We ran r2SCAN on Al3Pd12Ti [P4/mmm] and found that its volume of the conventional unit cell (Z = 1) is 233.1 Å³. We ran r2SCAN+rVV10 on Hf2NiSi4Ta [Pm] and found that its volume of the conventional unit cell is 122.3 Å³ and its number of formula units Z is 1. When Ag3As2Cs2K [R-3m] is calculated with r2SCAN+rVV10, the volume of the conventional unit cell (hexagonal axes, 24 atoms) is 750.2 Å³ and the volume per atom is 31.26 Å³. We ran SevenNet-l3i5+D3(BJ) (machine-learned potential) on Cd2S5SeZn4 [P1] and found that its volume of the conventional unit cell is 261.5 Å³, its number of formula units Z is 1 and its volume per atom is 21.79 Å³. We ran PBEsol on B3BeLaO7 [Pc] and found that its volume of the conventional unit cell is 201.6 Å³, its number of formula units Z is 2 and its volume per atom is 8.400 Å³. When β1-AlCu3 [Fm-3m] is calculated with r2SCAN, the volume of the conventional unit cell is 193.3 Å³, the number of atoms in the cell is 16 and the volume per atom is 12.08 Å³. We ran r2SCAN on AsFeMn [P-62m] and found that its volume of the conventional unit cell is 127.3 Å³ and its number of formula units Z is 3. We ran GFN1-xTB (tight binding) on As3Ga5InP3 [Cm] and found that its volume of the conventional unit cell is 562.0 Å³, its number of formula units Z is 2 and its volume per atom is 23.42 Å³. When AsEr [Fm-3m] is calculated with TPSS (remark: not the ground state), the volume of the conventional unit cell (8 atoms) is 192.4 Å³ and the volume per atom is 24.05 Å³. We ran LDA on Ge2IrNi3Si2 [Pm] and found that its volume of the conventional unit cell is 103.1 Å³ and its number of atoms in the cell is 8. We ran r2SCAN on Sr2Rh3Sn5 [Ibam] and found that its volume of the conventional unit cell is 920.4 Å³ and its number of formula units Z is 4. When CuHf3N4 [Pm-3m] is calculated with PBEsol, the volume of the conventional unit cell is 88.23 Å³, the number of atoms in the cell is 8 and the volume per atom is 11.03 Å³. When CdInSbSe [R3m] is calculated with PBEsol, the volume of the conventional unit cell (hexagonal axes, Z = 3) is 378.0 Å³. We ran r2SCAN on La4NNi [C2/m] and found that its volume of the conventional unit cell (Z = 4) is 634.1 Å³. When Cd3HgSe4 [Pm] is calculated with PBE+D3(BJ), the volume of the conventional unit cell is 231.8 Å³, the number of formula units Z is 1 and the volume per atom is 28.97 Å³. We ran HSE06 on Al3InP3Sb [Pm] and found that its volume of the conventional unit cell is 189.8 Å³, its number of formula units Z is 1 and its volume per atom is 23.72 Å³.